crystal, space group, method, net magnetic moment [μB per formula unit]
La₂Y₂Sc₂O₉, C2/m, DFT (PBE), 0.00
NbMn₂Al, Fm3̄m, WC, 1.98
L10 NiFe, P4/mmm, DFT (LDA), 3.01
Cr₂Mn₂Ge₂C, I4/mmm, r2SCAN+rVV10, 0.00